First-principles data

We ran DFT-PBE on PtGe (Pm-3m) and found that its unit-cell volume is 32.49 Å³ and its number of formula units Z is 1.
When TiPd3Zn2 (P4/mmm) is calculated with DFT-PBEsol, the volume of the unit cell (Z = 1) is 84.79 Å³ and the volume per atom is 14.13 Å³.
When LiCo2F7 (C2/c) is calculated with PBE+U, the unit cell volume is 455.2 Å³ and the number of formula units Z is 4.
We ran PET-OMat-S (machine-learned potential) on HfTi2VO8 (Cmmm) and found that its unit cell volume (24 atoms) is 266.4 Å³.
When RbCuH2O2 (C2) is calculated with DFT-PBEsol, the volume of the unit cell (12 atoms) is 187.8 Å³.
We ran SevenNet-l3i5 (machine-learned potential) on Ru₄Co₅ (I4/mmm) (remark: doubtful: it relaxed to a cell whose proportions differ from the given one's by over 8%) and found that its unit cell volume (Z = 2) is 217.3 Å³.
When KBaCu₂Sb₂ (P-3m1) is calculated with DFT (r2SCAN), the unit cell volume is 176.4 Å³ and the number of formula units Z is 1.
We ran DFT-PBE on KScNb₂O₆ (P4/mmm) and found that its unit cell volume (Z = 1) is 128.3 Å³.
We ran PBE0 on Sr16Hf7VO32 (P2/m) and found that its cell volume (Z = 1) is 838.9 Å³.
We ran DFT (r2SCAN) on Y₄Pt₄GaSn (P4/mbm) and found that its cell volume V (Z = 2) is 431.3 Å³ and its volume per atom is 21.56 Å³.
When yttrium oxyhydroxide (P2₁/m) is calculated with r2SCAN+rVV10, the cell volume (Z = 2) is 87.36 Å³ and the volume per atom is 10.92 Å³.
We ran optB88-vdW on hcp copper and found that its cell volume (2 atoms) is 24.47 Å³.
We ran r2SCAN+rVV10 on AgHgZnGaSe₄ (I-4) and found that its volume of the conventional unit cell is 399.2 Å³ and its number of atoms in the cell is 16.
When Pt₅Ag (P4/mmm) is calculated with HSE12, the volume of the unit cell (Z = 1) is 92.67 Å³ and the volume per atom is 15.44 Å³.
We ran DFT (r2SCAN) on Ac₂Ge₂O₇ (P2₁/c) and found that its conventional cell volume is 719.0 Å³ and its number of atoms in the cell is 44.
When SmCuGe (P4/nmm) is calculated with PET-OMat-S (machine-learned potential) (remark: not the ground state), the unit cell volume is 120.7 Å³ and the number of atoms in the cell is 6.
We ran MACE-MPA-0 (machine-learned potential) on In₄GaAlP₂As₄ (P1) and found that its unit-cell volume (Z = 1) is 317.5 Å³.
When MgHgCd₆S₄Se₄ (Pm) is calculated with PET-MAD-S 1.6 (machine-learned potential), the unit-cell volume is 428.9 Å³ and the number of formula units Z is 1.
We ran PET-OMat-S (machine-learned potential) on TiRu₂NiSi₂ (P4mm) and found that its cell volume V (Z = 1) is 77.30 Å³ and its volume per atom is 12.88 Å³.
We ran DFT-PBEsol on Ba₂CdO₃ (C2/c) and found that its unit cell volume is 901.1 Å³, its number of atoms in the cell is 48 and its volume per atom is 18.77 Å³.
When TaNiAl₂ (I-4m2) is calculated with EAM (force field) (remark: doubtful: it relaxed to a cell whose proportions differ from the given one's by over 8%), the volume of the unit cell (8 atoms) is 121.4 Å³.
We ran PET-OMAD-S (machine-learned potential) on ordered Ga₀.₅In₀.₅ (R-3m) (remark: doubtful: it relaxed to a cell whose proportions differ from the given one's by over 8%) and found that its unit cell volume (hexagonal axes, 6 atoms) is 132.5 Å³.
We ran hybrid DFT (HSE06) on Ga₂SiTe (Pna2₁) and found that its unit cell volume (Z = 4) is 415.7 Å³.
When Rb₂U₂S₅ (Cmce) is calculated with r2SCAN+rVV10, the volume of the unit cell (36 atoms) is 932.8 Å³.